Calculated properties

When Cu4Cd2Si2Te5S3 (P1) is calculated with PBEsol, the unit cell volume is 382.3 Å³, the number of formula units Z is 1 and the volume per atom is 23.89 Å³. We ran PBE on Li2NbPO6 (R3) and found that its unit cell volume (hexagonal axes, Z = 3) is 295.5 Å³.